{"compound": "TiV3O8 (titanium vanadium oxide)", "space_group": "Cm", "system": "-2.4% (001) biaxial strain", "method": "r²SCAN", "atomic volume [A^3/atom]": 11.2}